When NaCl-type ErS is calculated with r2SCAN (remark: metallic, and in good metals electrons carry most of the heat), the ratio of bulk modulus to shear modulus is 2.17, the longitudinal sound velocity vL is 4.64 km/s, the transverse sound velocity is 2.48 km/s, the mean sound speed is 2.77 km/s, the Debye characteristic temperature is 303 K and the minimum lattice thermal conductivity is 0.72 W/m-K.
When Tl(NH3)2Cl [C2/c] is calculated with r2SCAN+rVV10, the effective hole mass parallel to b is 1.0 m₀, the hole effective mass along a direction 2° from [101] is 1.3 m₀ and the hole effective mass along a direction 25° from [10−1] is 6.7 m₀.
We ran r2SCAN on orthorhombic In5Au3La2 [Cmc2_1] and found that its N(EF) including spin-orbit coupling is 0.40 per eV per atom.
When tetragonal Sn3PtY [I4mm] is calculated with r2SCAN, the unscreened Drude ħω_p is 4.05 eV, the lowest unscreened intraband plasma energy over electric-field directions is 2.33 eV, the energy of the lowest-lying plasmon is 13.21 eV, the solar energy absorption of an opaque layer is 38 %, the luminous transmittance T_lum for a 10 nm thin film is 15 % and the width of the hyperbolic region is 0.02 eV.
We ran PBEsol on Na3AgAl2B2S8 [C2] and found that its heat of formation is -0.86 eV per atom.
We ran HSE06 on trigonal Bi4Mg5Sr [P-3m1] and found that its theoretical E_gap is 0.59 eV.
When hexagonal Sn3RuCa2 [P6_3/mmc] is calculated with r2SCAN, the mean Ca Bader volume is 14.8 Å^3, the mean Ru Bader volume is 24.8 Å^3 and the mean Sn Bader volume is 28.5 Å^3.
When tetragonal GaNi2 [I4/mcm] (at 8 GPa) is calculated with r2SCAN, the lowest zone-center optical phonon frequency (negative if imaginary) is -38.65 cm^-1.
We ran r2SCAN on trigonal Al2EuSi2 [P-3m1] (remark: metallic, and in good metals electrons carry most of the heat) and found that its ratio of bulk modulus to shear modulus is 1.45, its longitudinal sound velocity vL is 5.55 km/s, its transverse sound velocity is 3.33 km/s, its mean sound speed is 3.68 km/s, its Debye characteristic temperature is 394 K and its minimum lattice thermal conductivity is 0.88 W/m-K.
We ran r2SCAN on trigonal Be2MgAs2 [P-3m1] and found that its volume per atom is 15.9 Å³/atom.
We ran r2SCAN with HSE06 band edges on the interface between AgNb and a-ZrO2 (remark: a learned potential made the glass; doubtful) and found that its φBp is 3.98 eV.
When orthorhombic GaCuRhCa2 [Imm2] is calculated with MACE-MPA-0 (machine-learned potential) (remark: without LO-TO splitting), the maximum zone-center phonon frequency (no LO-TO splitting) is 203 cm^-1.